Crystal	Space group	System	Functional	Remark	Defect formation enthalpy with the Fermi energy at midgap [eV]
Na2Ta4O11	R-3c	Ni on Ta's site, site 18e at 0.36 0 0.25, in the growth that favours it most	r2SCAN with HSE06 band edges	further charges may be stable	1.72
cubic As8Ga7In	F-43m, No. 216	Ga-on-In antisite, defect formation energy minimized over growth conditions	r2SCAN with HSE06 band edges	Its formation energy is below zero at every Fermi level, so either the crystal takes up this defect in bulk, or a competing phase that would limit it isn't listed	-0.29